Calculated properties

amorphous indium-germanium-tellurium (15 at.% In, 15 at.% Ge and 70 at.% Te) | r2SCAN+rVV10 (remark: a learned potential made the glass; this method failed its lab check; its conductivities tend to be low) | Allen-Feldman thermal conductivity at 300 K: 0.131 W/(m K) | thermal diffusivity at 300 K: 0.113 mm²/s
Ti₅NbC₃ (space group C2/m, monoclinic) | r²SCAN | volume: 13 Å³/atom
MgAl₂GeO₆ (space group R3̄, rhombohedral) | HSE06 | theoretical smallest direct gap: 6.821 eV | median energy of the optical transitions: 14.57 eV
KNaNdNbO5 (space group P4/nmm), (101) surface, ending in Na over 2 O, from the bulk band edges | r²SCAN (remark: 4f levels left out) | surface electron affinity: 0.6 eV
NbRu₅(100) surface (space group Cmmm, orthorhombic), 5.7 Å film | vdW-DF3-opt1 | work function: 4.9 eV
C₁₇H₁₃FO₄S (space group P1̄, triclinic) | r2SCAN+rVV10 | electrons per atom (filled shells, S 3p): 2.8 | band centre from the valence band top (filled shells, S 3p): -5.80 eV | electrons per atom (filled shells, F 2p): 5.2 | band centre from the valence band top (filled shells, F 2p): -6.96 eV
CaIrSi (space group Pnma, orthorhombic) | r²SCAN | density: 8.10 g/cm³ | energy above competing phases: 61 meV/atom | cohesive energy: 5.47 eV/atom | states at Fermi level: 0.42 per eV per atom
Ti2Ni2Ag (space group P4/mbm), Zr substituting for Ti, 1 in 12 | r2SCAN+SOC | substitution energy: 0.0 eV
Ti5Ge3 (space group P63/mcm), Ir substituting for Ge, 1 in 12 | LDA (remark: doubtful: it includes the strain energy of another functional's geometry) | substitution energy: 0.8 eV
CuAu-ordered Ga2AsP (space group P-4m2) | r²SCAN | compliances at 0 K (S11 + S12): 7.32 1/TPa | compliances at 0 K (S13): -3.07 1/TPa | compliances at 0 K (S33): 10.4 1/TPa
Mn₃Co(011) surface (space group Immm, orthorhombic), terminated by half a layer of Mn, with Mn and Co beneath | r²SCAN | surface energy: 2.0 J/m2
Hf₆TaIn₅ (space group Cmmm, orthorhombic) | r²SCAN | formation energy: -0.2 eV/atom
LaAgBi₂ (space group P4/nmm, tetragonal) | GGA-PBEsol | density of states within about 0.2 eV of the Fermi level: 0.367 states/eV per atom | shear modulus (Hill average): 28.80 GPa | Young's modulus (Hill average): 75.03 GPa | elastic constant C11: 104.7 GPa | elastic constant C12: 46.18 GPa | elastic constant C13: 51.83 GPa
SrBaZrVO₆ (space group F4̄3m, cubic) | PET-OMat-S (machine-learned potential) (remark: without LO-TO splitting) | highest zone-center phonon: 774 cm-1
CsRbZn₂P₂(112̄0) surface (space group P3̄m1, trigonal), 6.1 Å film | r2SCAN+D3(BJ)-ATM | surface ionization energy: 3.5 eV
coesite (silica), substitutional Li on the Si site (LiSi) (site 1 of 2), 1 in 8 | mBJ | net spin moment of the cell: 3 μB | largest spin moment on one atom: 0.776 μB